Calculated properties

According to r2SCAN meta-GGA, orthorhombic Cu2CdSiTe4 (space group No. 31) has a mean atomic volume of 28 Å3/atom.

According to HSE06 hybrid DFT, the monoclinic Mn3Ga2Al2 (1 0 0) surface (space group No. 12) (t_film = 12.1 Å) (remark: doubtful: it includes the strain energy of another functional's geometry) has a surface formation energy of 1.3 J m⁻².

At the HSE06 hybrid DFT level, Ag2PbSiS4 (space group I222) shows a calculated energy band gap of 1.4 eV. As measured, Ag2PbSiS4 (orthorhombic) has a band gap of 1.87 eV.

According to r2SCAN meta-GGA, tetragonal KBS2O8 (space group No. 130) (evaluated at temperature T = 300 K) has a third-order anharmonic force in classically sampled thermal configurations as a percent of the harmonic force of 12, a 4ph percentage of the scattering rate of heat-carrying modes of 15 and a percent of lattice heat conduction due to interband phonon tunneling of 13.

At the r2SCAN meta-GGA level, Cu2GaSbS4 (space group Pmn21) shows an energy above the convex hull of 113 meV per atom, an E_coh of 3.53 eV/atom, a crystallographic density Dx of 4.47 g/cm³ and a spin-orbit-corrected formation energy per atom of -0.402 eV/atom.

According to GGA-PBEsol, In5Al2As4P3 (space group R3m) (+2.25% shear strain between [1-100] and [0001]) has a lowest zone-centre optic mode frequency (negative when imaginary) of 27.30 cm-1.

At the r²SCAN+U level, NiOsF6 (space group R-3) shows a magnetic moment per atom of 0.0 μ_B/atom.

According to r2SCAN meta-GGA, tetragonal BaAgAu2Sn (space group No. 119) has a barium 5d density of states at the Fermi energy per eV per barium atom of 0.39, a silver 4d density of states at the Fermi energy per eV per silver atom of 0.042, a gold 5d density of states at the Fermi energy per eV per gold atom of 0.10, a tin 5s density of states at the Fermi energy per eV per tin atom of 0.034 and a tin 5p density of states at the Fermi energy per eV per tin atom of 0.93.